Simulation summary

crystal  space group  case  functional  remark  magnetic moment [μB/atom]
Sr7PdGa16Te16Se16  P2, no. 3  -  HSEsol  -  0.00
ThBi  Pm-3m, no. 221  -  r2SCAN  the magnetic order is undecided  0.39
Ru3O4  Pmn2_1, no. 31  -  r2SCAN  -  0.00
CuCd(AsO4)(OH)  Pnma, no. 62  -  r2SCAN+U  -  0.00
ordered Ba0.5Sr0.5Co2O4  P-3, no. 147  -3% uniaxial deformation along [0001]  r2SCAN  -  0.00
AgMn6(P3O10)(P2O7)2  P2_1/m, no. 11  -  r2SCAN+U  -  0.13
Rh2FeGa  P4/mmm  -  r2SCAN  -  0.00
MnCoCu2Te4  P-42m, no. 111  -  HSE06  -  0.00
CrV2O6  C2/m, no. 12  -  r2SCAN+U  -  0.44
Pt2Sn3Sb  Pn-3m, no. 224  -  r2SCAN  -  0.00
Na3Cr2SbS6  C2/m, no. 12  -  r2SCAN  -  0.50
benitoite-type barium zirconium silicate  -  -  r2SCAN  -  0.00
In7GaGe7O24(CO4)  P1, no. 1  -  r2SCAN  -  0.00
MnGa2PuO8  Cmmm, no. 65  -  r2SCAN  -  0.42
Sc5Co  C2/m, no. 12  -  r2SCAN  -  0.15
SrNiIr  Imma  -  r2SCAN  -  0.11